{"formula": "RbCuO2", "sg": "Cmcm", "xc": "r²SCAN", "calculated Kane energy EP of the lowest direct interband transition [eV]": 0.00}